Computed values

Compound & Symmetry & Theory & Result \\
\hline
rhombohedral InSe & - & r²SCAN+rVV10 & conventional cell volume (hexagonal axes) 353.4 Å³; number of atoms in the cell 12 \\
Ga2AlBP4 & P-42m & PET-OMat-S (machine-learned potential) & conventional cell volume (8 atoms) 146.2 Å³ \\